r²SCAN gives Ca2Rh4Sb3As [#115] an absorption of a small sphere in water (400 to 700 nm) of 26 μm²/μm³ and an absorption of a small sphere in water (700 to 1350 nm) of 6.6 μm²/μm³.